First-principles data

PET-MAD-S 1.6 (machine-learned potential) run on Li3Cl2At (Imm2) finished: unit cell volume = 298.2 Å³, number of atoms in the cell = 12